r2SCAN run on SrAgScSe3 (space group #11), at 300 K finished: lattice thermal conductivity along the a axis = 1.0 W m-1 K-1, b-axis lattice thermal conductivity = 1.6 W m-1 K-1, lattice thermal conductivity along [001] = 0.93 W m-1 K-1
r²SCAN+rVV10 run on hexagonal CuAlO2(10-10)/RbLaS2(0001) finished: interfacial work of separation = 0.17 J/m^2, shortest distance across the interface = 2.91 angstrom, potential step due to the interface dipole = 0.62 eV